{"compound": "LiIrTe2", "space_group": "P-3m1", "method": "r²SCAN+D3(BJ)-ATM", "unit cell volume [Å³]": 85.79, "number of atoms in the cell": 4}